Calculated properties

[HSE] rhombohedral AlF3, Cl substituting for F, 1 out of 24 (remark: doubtful: two programs disagree under PBEsol): relative change in volume per atom = 2.983 %